crystal; space group; case; method; remark; result; expt.
Pt₅Au; P4/mmm; -; r2SCAN; metallic, and in good metals electrons carry most of the heat; "κ_e (Wiedemann–Franz, 300 K) 50 W/m·K; B/G ratio 5.31; longitudinal wave speed c_L 3.82 km s⁻¹; transverse speed of sound 1.48 km s⁻¹; v_m 1.68 km s⁻¹; T_Debye 200 K; minimum lattice thermal conductivity κ_min 0.60 W/m·K"; -
MgLi₂SnSe₄; I4̄; -; r2SCAN; -; average volume per atom 25.8 Å³ per atom; -
H-terminated diamond(001) contacted by VRh₃; -; -; r2SCAN; -; interfacial energy per unit area (γ_int) 2.81 J/m^2; -
Sr₂CoNbO₆(311) surface; Fm3̄m; top layer half a plane of Nb, then SrO₃, from the bulk band edges; r²SCAN+U; -; surface ionization potential (IP) 5.82 eV; -
Sr2ScSbO6; P21/c; Si on Sb's site, in the growth that favours it most; r²SCAN with HSE06 band edges; further charges may be stable; formation energy ΔE_f with the Fermi level at the center of the bandgap 1.11 eV; -
Ca₃Rh₂Zn₃; Cmcm; -; r2SCAN; -; "number of 4d electrons per rhodium atom in filled states 9.0; occupied Rh 4d band center relative to the Fermi level -1.96 eV; number of 3d electrons per zinc atom in filled states 10; occupied Zn 3d band center relative to the Fermi level -7.20 eV"; -
LaScPt₂Zn; I4̄m2; biaxially strained by -3% in the (001) plane; PBEsol; -; softest optical mode frequency at q = 0 (negative if unstable) 74.14 cm-1; -
CaBe2Ge2-type SrPd₂Sb₂; -; -; r2SCAN; -; "avg. Bader vol. (Sr) 19.6 Å^3; avg. Bader vol. (Pd) 22.5 Å^3; avg. Bader vol. (Sb) 26.3 Å^3"; -
TaNbV2C3; R3m; -; MS-PBEl; doubtful: it includes the strain energy of another functional's geometry; formation energy from the elements -0.47 eV atom⁻¹; -
EuTa₂O₆; P4/mmm; -; r2SCAN; -; "shortest Ta–O distance 1.91 Å; shortest Eu–O distance 2.69 Å"; -
ZrTaIr₂; Pmma; -; r2SCAN; -; "ε_2^inter(0.5 eV) 58; ε_2^inter(0.75 eV) 40; ε_2^inter(1 eV) 30; ε_2^inter(1.25 eV) 27; ε_2^inter(1.5 eV) 23; ε_2^inter(2 eV) 25"; -
K2PdP2; Cmcm; at 300 K; r²SCAN+rVV10; -; "κ_L,a 1.1 W/m·K; lattice thermal conductivity along the b axis 0.93 W/m·K; lattice part of the thermal conductivity along c 1.7 W/m·K"; -
Rb₃FeS₃; Cmce; at a temperature of 300 K; r²SCAN+rVV10; -; "frequency at 50% cumulative lattice thermal conductivity for 100 nm grains 27 cm-1; frequency at 90% cumulative lattice thermal conductivity for 100 nm grains 74 cm-1"; -
V₂MoSe₆; C2/m; nanosheet, 2-layer; rVV10; -; cleavage energy E_cl 0.49 J/m^2; -
AcAmN₂; R3̄m; -; r2SCAN; -; "number of 6d electrons per actinium atom in filled states 1.4; occupied Ac 6d band center relative to the Fermi level -2.28 eV; number of 5f electrons per actinium atom in filled states 0.4; occupied Ac 5f band center relative to the Fermi level -2.37 eV; number of 6d electrons per americium atom in filled states 1.4; occupied Am 6d band center relative to the Fermi level -2.40 eV"; -
Ba₁₀CuZn₄W₅O₃₀; C2/m; -; r2SCAN; -; "hole eff. mass (b direction) 15 m₀; m_h* (17° from c*) 21 m₀"; -
C₂₂H₁₂N₂O₂S; P1̄; P = 1 GPa; r²SCAN+D3(BJ); doubtful; electron effective mass 4.30 m₀; -
CuO; I4/m; at a temperature of 300 K; r2SCAN; -; "lattice component of thermal conductivity (κ_l) 26 W/m·K; phonon thermal conductivity of the isotopically pure crystal 26 W/m·K; lattice thermal conductivity κ_L for 100 nm grains 13 W/m·K; lattice thermal diffusivity α_L 8.8 mm²/s; C_V/V 2.96 MJ/(m³ K); heat-capacity-weighted phonon–phonon linewidth in per cent of frequency 0.99"; CuO (C2/c): thermal conductivity 17.7 W/(m K) (ceramic, 310.9 K)
tungsten sulfoselenide/germanium selenide heterobilayer; -; -; HSE06 with r²SCAN's spin-orbit shift; -; "computed E_g(GeSe) 1.82 eV; computed E_g(WSeS) 1.90 eV"; -
TaMn₂; Fd3̄m; -; r2SCAN; -; computed electronic band gap 0.00 eV; -
Ni₂SiS₄; Fd3̄m; -; PBEsol; -; formation energy from the elements -0.41 eV atom⁻¹; -
alpha-Ta₂C; -; In in dilute solid solution; r2SCAN; "it replaces Ta; with a chemical potential of -0.64 eV for the replaced atom"; solution enthalpy referenced to the pure solute element 2.68 eV; -
NaYSn₂Br₈; P2/m; -; HSE06; -; "computed minimum vertical gap between the valence and conduction bands 3.39 eV; computed band gap including spin-orbit coupling 3.28 eV; computed min. direct gap (incl. SOC) 3.29 eV"; -
CsMn(SeO₄)₂; C2/m; -; r2SCAN; -; "avg. Bader charge (Cs) 0.93 e; avg. Bader charge (Mn) 1.93 e; avg. Bader charge (Se) 2.97 e; avg. Bader charge (O) -1.10 e"; -